Simulation summary

crystal	space group	functional	result
Pt<sub>6</sub>Pd<sub>5</sub>Fe	Cmmm	r2SCAN meta-GGA	magnitude of the Fe spin magnetic moment with spin-orbit coupling 3.55 μ_B; magnitude of the Pt spin magnetic moment with spin-orbit coupling 0.30 μ_B; total spin mag. moment incl. SO coupling 6.47 μB per formula unit
NaTlOsBr6	No. 163	r²SCAN+rVV10	magnitude of the Os spin magnetic moment with spin-orbit coupling 1.10 μ_B
IrFe<sub>2</sub>Si	P4mm	r2SCAN meta-GGA	magnitude of the Ir spin magnetic moment with spin-orbit coupling 0.20 μ_B; total spin mag. moment incl. SO coupling 5.01 μB per formula unit
Rh<sub>4</sub>LuYb	F-43m	r2SCAN meta-GGA	magnitude of the Yb spin magnetic moment with spin-orbit coupling 0.24 μ_B
Np<sub>2</sub>AcK<sub>3</sub>Se<sub>6</sub>	C2/m	r²SCAN+rVV10	magnitude of the Np spin magnetic moment with spin-orbit coupling 3.62 μ_B; total spin mag. moment incl. SO coupling 7.75 μB per formula unit
U<sub>2</sub>La<sub>2</sub>Se<sub>7</sub>	Imm2	r²SCAN+rVV10	magnitude of the U spin magnetic moment with spin-orbit coupling 1.87 μ_B; total spin mag. moment incl. SO coupling 3.80 μB per formula unit
WFeB4	P-6m2	r2SCAN meta-GGA	magnitude of the Fe spin magnetic moment with spin-orbit coupling 1.55 μ_B
Tl<sub>5</sub>Pu<sub>4</sub>Li	P4/mmm	r2SCAN meta-GGA	magnitude of the Pu spin magnetic moment with spin-orbit coupling 5.30 μ_B